According to HSE06@PBE, RbH2PO4 [P21/m] has a calculated band gap of 6.8 eV.